Simulation summary

Q: What does r²SCAN give for Ca₂Ni₂Rh in Immm, #71?
A: The cell volume (10 atoms) is 183.3 Å³ and the volume per atom is 18.33 Å³.

Task: estimate the AM05 result for rock-salt KH.
Answer: cell volume 184.9 Å³ and number of atoms in the cell 8

Task: estimate the r2SCAN+rVV10 result for C₆H₇IN₂S in P1̄, #2.
Answer: cell volume (34 atoms) 409.7 Å³ and volume per atom 12.05 Å³

Task: estimate the PET-OMat-S (machine-learned potential) result for SrMgAg2Ga2 in P-3m1.
Answer: cell volume 134.9 Å³ and number of formula units Z 1

Task: estimate the rVV10 result for Sr4BrCl3I4 in P1.
Answer: cell volume 469.6 Å³ and number of atoms in the cell 12

Q: What does PET-OMat-S (machine-learned potential) give for ordered FeSi₁.₇₅Ge₀.₂₅ in Imm2, #44?
A: The cell volume is 362.6 Å³ and the number of atoms in the cell is 24.

Task: estimate the r2SCAN+rVV10 result for KPd₃Te₄ in Fmm2, #42.
Answer: cell volume (Z = 4) 937.0 Å³

Q: What does r2SCAN+U give for AgCuFeCrO₄ in Pmm2, #25?
A: The cell volume (Z = 2) is 186.6 Å³.

Task: estimate the PBEsol result for CaHfN₂ in R3̄m, #166.
Answer: cell volume (hexagonal axes, 12 atoms) 152.7 Å³

Task: estimate the TM result for Ta₂RuSi₂ in P4/mbm, #127.
Answer: cell volume (Z = 2) 148.4 Å³

Q: What does r²SCAN give for ZrTi₃As₂ in I4mm, #107?
A: The cell volume is 202.4 Å³, the number of formula units Z is 2 and the volume per atom is 16.87 Å³.

Q: What does PBEsol give for LaScAl2O6 in Fm-3m?
A: The cell volume is 404.9 Å³ and the number of atoms in the cell is 40.